First-principles data

Task: estimate the DFT-r2SCAN result for Rb₂ZnPt₂O₆ (rubidium zinc platinum oxide) [No. 12].
Answer: energy above hull 0.0 meV/atom, cohesive energy 4.04 eV/atom, density 7.40 g/cm³ and formation energy with spin-orbit coupling -1.201 eV/atom

Q: What does r2SCAN+rVV10 give for Tl₂SrBe₂F₈ (thallium strontium beryllium fluoride) [No. 5]?
A: The energy above hull is 0.0 meV/atom, the cohesive energy is 4.91 eV/atom, the density is 5.98 g/cm³ and the formation energy with spin-orbit coupling is -3.228 eV/atom.

Q: What does DFT-r2SCAN give for InBF₄ (indium(I) tetrafluoroborate) [No. 31]?
A: The energy above hull is 16 meV/atom, the cohesive energy is 4.73 eV/atom and the density is 3.30 g/cm³.

Task: estimate the r2SCAN+U result for Pb₂Ni(PO₄)₂ [No. 14].
Answer: energy above hull 0.0 meV/atom, density 6.34 g/cm³ and formation energy with spin-orbit coupling -2.059 eV/atom

Q: What does r2SCAN+rVV10 give for IBr₂ [No. 2]?
A: The energy above hull is 5 meV/atom, the cohesive energy is 1.52 eV/atom, the density is 4.35 g/cm³ and the formation energy with spin-orbit coupling is -0.049 eV/atom.

Task: estimate the DFT-r2SCAN result for K₃PaGe₂O₈ [No. 164].
Answer: energy above hull 42 meV/atom, cohesive energy 5.22 eV/atom, density 4.54 g/cm³ and formation energy with spin-orbit coupling -2.410 eV/atom

Task: estimate the DFT-r2SCAN result for RbBa₂OsO₅ (rubidium barium osmium oxide) [No. 71].
Answer: energy above hull 14 meV/atom, cohesive energy 5.14 eV/atom, density 6.80 g/cm³ and formation energy with spin-orbit coupling -2.129 eV/atom

Task: estimate the r2SCAN+U result for Li₂NiMnTi₂O₈ [No. 12].
Answer: energy above hull 30 meV/atom and density 4.07 g/cm³

Q: What does DFT-r2SCAN give for LiCu₂AsSe₄ [No. 121]?
A: The energy above hull is 11 meV/atom, the cohesive energy is 3.20 eV/atom and the density is 4.91 g/cm³.

Task: estimate the r2SCAN+rVV10 result for Cs₃TiTe₃ (cesium titanium telluride) [No. 12].
Answer: energy above hull 0.0 meV/atom, cohesive energy 3.30 eV/atom, density 4.41 g/cm³ and formation energy with spin-orbit coupling -1.182 eV/atom

Q: What does DFT-r2SCAN give for La₆Ru₂Ge (lanthanum ruthenium germanide) [No. 15]?
A: The energy above hull is 125 meV/atom, the cohesive energy is 4.82 eV/atom and the density is 6.92 g/cm³.

Task: estimate the DFT-r2SCAN result for KLiCdS₂ (potassium lithium cadmium sulfide) [No. 156].
Answer: energy above hull 10 meV/atom, cohesive energy 3.11 eV/atom and density 3.17 g/cm³

Q: What does DFT-r2SCAN give for Na₅Li₃Ti₅O₁₄ (sodium lithium titanium oxide) [No. 1]?
A: The energy above hull is 17 meV/atom, the cohesive energy is 5.52 eV/atom and the density is 3.48 g/cm³.

Experiment gives Na2SrAl4Si4O16 (Iba2) a density of 2.95 g/cm³ (stronalsite, minor Ba present, specific gravity).
Q: What does DFT-r2SCAN give for Na2SrAl4Si4O16 [Iba2]?
A: The energy above hull is 0.0 meV/atom, the cohesive energy is 6.18 eV/atom and the density is 2.91 g/cm³.

Task: estimate the r2SCAN+rVV10 result for Ba2Cu2ThTe5 [C2/m].
Answer: energy above hull 0.0 meV/atom, cohesive energy 4.48 eV/atom, density 6.69 g/cm³ and formation energy with spin-orbit coupling -1.318 eV/atom

Q: What does r2SCAN+U give for Li₅CrBr₂Cl₆ [No. 65]?
A: The energy above hull is 12 meV/atom and the density is 2.72 g/cm³.

Q: What does r2SCAN+rVV10 give for NiZrSnS₃ (nickel zirconium tin sulfide) [No. 11]?
A: The energy above hull is 103 meV/atom, the cohesive energy is 4.96 eV/atom, the density is 5.00 g/cm³ and the formation energy with spin-orbit coupling is -1.024 eV/atom.

Q: What does r2SCAN+rVV10 give for C₁₆H₁₂BrN [No. 5]?
A: The energy above hull is 270 meV/atom, the cohesive energy is 5.19 eV/atom and the density is 1.60 g/cm³.

Q: What does r2SCAN+rVV10 give for LiTlGe₂Cl₆ [No. 15]?
A: The energy above hull is 59 meV/atom, the cohesive energy is 3.20 eV/atom, the density is 3.46 g/cm³ and the formation energy with spin-orbit coupling is -1.185 eV/atom.

As measured, BaHCl (P4/nmm) has a density of 4.15 g/cm³ (PbFCl type).
Q: What does DFT-r2SCAN give for matlockite-type barium hydride chloride?
A: The energy above hull is 0.0 meV/atom, the cohesive energy is 3.75 eV/atom and the density is 4.12 g/cm³.

Q: What does r2SCAN+rVV10 give for C₂₄H₄₀O₆ [No. 2]?
A: The energy above hull is 116 meV/atom, the cohesive energy is 4.51 eV/atom and the density is 1.22 g/cm³.

Task: estimate the DFT-r2SCAN result for RbCdB3O6 [C2/c].
Answer: energy above hull 11 meV/atom, cohesive energy 5.74 eV/atom and density 3.61 g/cm³

In the lab, KNi(H2O)2Al2(PO4)3 (monoclinic) shows a density of 2.865 g/cm³ (single crystal, calculated from X-ray cell).
Q: What does r2SCAN+U give for KNiAl₂(PO₄)₃·2H₂O [No. 15]?
A: The energy above hull is 0.0 meV/atom and the density is 2.88 g/cm³.

Q: What does r2SCAN+rVV10 give for Sm₂SeCl₄ [No. 15] (remark: 4f levels left out)?
A: The energy above hull is 20 meV/atom and the density is 4.95 g/cm³.

Q: What does r2SCAN+rVV10 give for C₁₉H₁₆N₂OS [No. 1]?
A: The energy above hull is 185 meV/atom, the cohesive energy is 5.17 eV/atom and the density is 1.42 g/cm³.

Task: estimate the r2SCAN+rVV10 result for Tl₃TcBr₇ (thallium technetium bromide) [No. 8].
Answer: energy above hull 78 meV/atom, cohesive energy 2.95 eV/atom, density 5.87 g/cm³ and formation energy with spin-orbit coupling -0.716 eV/atom

Task: estimate the r2SCAN+rVV10 result for C₁₆H₃₀N₂O₄ [No. 5].
Answer: energy above hull 88 meV/atom, cohesive energy 4.44 eV/atom and density 1.23 g/cm³

Task: estimate the DFT-r2SCAN result for Ce(SH)2Cl [P21/m].
Answer: energy above hull 0.0 meV/atom, cohesive energy 4.01 eV/atom and density 3.48 g/cm³

Q: What does r2SCAN+rVV10 give for Tl₂ZrCl₅F [No. 107]?
A: The energy above hull is 41 meV/atom, the cohesive energy is 4.04 eV/atom, the density is 4.92 g/cm³ and the formation energy with spin-orbit coupling is -1.986 eV/atom.

Task: estimate the r2SCAN+rVV10 result for CaZnAsCl [R-3m].
Answer: energy above hull 17 meV/atom, cohesive energy 3.60 eV/atom and density 3.89 g/cm³

Q: What does r2SCAN+U give for CoSb₂O₆ (cobalt antimonate) [No. 150]?
A: The energy above hull is 77 meV/atom, the density is 6.71 g/cm³ and the formation energy with spin-orbit coupling is -1.549 eV/atom.

Q: What does DFT-r2SCAN give for LuInF6 [Fm-3m]?
A: The energy above hull is 41 meV/atom, the cohesive energy is 5.06 eV/atom and the density is 4.52 g/cm³.